Computed values

- Hf5Te4 (I4/m): r2SCAN orientation-averaged linear expansion coefficient α(300 K) 11.0 10⁻⁶/K, average linear CTE (300–1000 K) 11.3 10⁻⁶/K, fully quasi-harmonic thermal expansion coefficient at 300 K 11.7 10⁻⁶/K, electronic contribution to the thermal expansion coefficient 0.1 10⁻⁶/K, thermodynamic Gruneisen parameter (300 K) 1.62, thermal pressure slope α_V·K_T at 300 K 2.7 MPa/K